When ScCo4Ge6 (R-3m, No. 166) (double counting: fixed, bands: pbesol, kelvin: 600) is calculated with PBEsol+DMFT at 600 K with a fixed double counting, paramagnetic, the paramagnet's gap by DMFT is 0.0 eV, the mass enhancement by DMFT is 1.30, the electronic heat capacity coefficient γ by DMFT, per formula unit is 21.6 mJ/(mol K²), the paramagnet's largest lasting local moment along one axis by DMFT is 0.20 μB and the largest instantaneous local moment along one axis by DMFT is 1.42 μB.

When Sr4Au2In5 (P2/m) is calculated with r2SCAN, the interband ε2 (3 eV) is 6.8 and the interband ε2 (5 eV) is 4.1.

We ran r2SCAN+D4 on C16H20B2N2 (P21/c) and found that its volume is 8.9 Å³ per atom.

We ran r2SCAN on NbFeNi4 (F-43m, No. 216) and found that its net magnetic moment is 0.58 μB per atom.